Q: What does r²SCAN+rVV10 give for PdPt3Se8 [R-3m, rhombohedral]?
A: The absorptive part of the interband relative permittivity at 0.5 eV is 2.2, the absorptive part of the interband relative permittivity at 0.75 eV is 2.4, the absorptive part of the interband relative permittivity at 1 eV is 6.7, the absorptive part of the interband relative permittivity at 1.25 eV is 10, the absorptive part of the interband relative permittivity at 1.5 eV is 19 and the absorptive part of the interband relative permittivity at 2 eV is 19.

Q: What does r2SCAN give for V2RhC [R-3m, rhombohedral]?
A: The spectral extent of optical hyperbolicity is 0.00 eV and the ⟨ε_2^inter⟩ (800–2500 nm) is 50.

Q: What does r²SCAN+rVV10 give for ZnSc2Te4 spinel?
A: The reflectivity at 450 nm is 30 %, the reflectivity at 550 nm is 40 %, the reflectivity at 633 nm is 41 % and the reflectivity at 650 nm is 41 %.

Task: estimate the r2SCAN result for La2RhPd3Ge4 [P-4m2, tetragonal].
Answer: reflection dip wavelength λ_dip 400 nm and reflectivity at the dip 34 %